DFT results

Calculations on AlB2-type MnB2 (P6/mmm) with PBE yield a unit cell volume of 22.98 Å³ and a number of atoms in the cell of 3.

Calculations on Ca2Mg3Al (R-3m) with r2SCAN+rVV10 yield a unit cell volume (hexagonal axes) of 468.0 Å³, a number of formula units Z of 3 and a volume per atom of 26.00 Å³.

Calculations on La3CuSiS7 (P6_3) with r2SCAN yield a unit cell volume of 543.6 Å³, a number of formula units Z of 2 and a volume per atom of 22.65 Å³.

Calculations on intermetallic Ru3Pt3Ag4Cu4 (P-1) with r2SCAN yield a unit cell volume of 202.9 Å³, a number of atoms in the cell of 14 and a volume per atom of 14.50 Å³.

With PBEsol, we obtain for intermetallic Ta4MnRu (Pmmn) a unit cell volume of 188.2 Å³ and a number of formula units Z of 2.

Calculations on B2 CoAl (Pm-3m) with LDA yield a volume of the unit cell of 21.67 Å³ and a number of formula units Z of 1.

Calculations on La3SO3 (R-3) with SevenNet-0 (machine-learned potential) yield a unit cell volume (hexagonal axes) of 898.2 Å³, a number of atoms in the cell of 42 and a volume per atom of 21.39 Å³.

Calculations on mitrofanovite Pt3Te4 (R-3m) with optB86b-vdW yield a unit cell volume (hexagonal axes) of 500.0 Å³, a number of atoms in the cell of 21 and a volume per atom of 23.81 Å³.

With MS-PBEl, we obtain for CaPtSiN (P4/nmm) a unit cell volume of 128.5 Å³ and a number of formula units Z of 2.

Calculations on LiSrB3S6 (Cc) with r2SCAN+rVV10 yield a unit cell volume of 900.2 Å³ and a number of atoms in the cell of 44.

With r2SCAN, we obtain for vanadium molybdenum silicide (VMo3Si8) (P4/mmm) a conventional cell volume of 158.0 Å³ and a number of formula units Z of 1.

Calculations on Ba2ZrGeO6 (P4/mmm) with MACE-MPA-0 (machine-learned potential) yield a volume of the conventional unit cell (10 atoms) of 140.8 Å³ and a volume per atom of 14.08 Å³.